r²SCAN predicts that the 119Sn Mössbauer spectrum of Dy2SnS5 [Pbam] has a Sn Mössbauer isomer shift with respect to CaSnO3 or SnO2 of 1.22 mm/s, a nuclear quadrupole splitting of Sn of -0.28 mm/s, a Vzz(Sn) of 3.19 ×10²¹ V/m² and an EFG asymmetry parameter η at the Sn site of 0.64.
r2SCAN+rVV10 gives the 119Sn Mössbauer effect in rhombohedral Pb4SnPoS4 [R3m] a Sn Mössbauer isomer shift with respect to CaSnO3 or SnO2 of 3.65 mm/s, a nuclear quadrupole splitting of Sn of 0.07 mm/s, a Vzz(Sn) of -0.88 ×10²¹ V/m² and an EFG asymmetry parameter η at the Sn site of 0.00.
r²SCAN gives the 119Sn Mössbauer spectrum of BaSrRh4Sn2 [P-6m2] a Sn Mössbauer isomer shift with respect to CaSnO3 or SnO2 of 1.64 mm/s, a nuclear quadrupole splitting of Sn of -1.64 mm/s, a Vzz(Sn) of 19.7 ×10²¹ V/m² and an EFG asymmetry parameter η at the Sn site of 0.00.
r²SCAN gives the 119Sn Mössbauer effect in tetragonal La5InSn2 [I4/mcm] a Sn Mössbauer isomer shift with respect to CaSnO3 or SnO2 of 1.84 mm/s.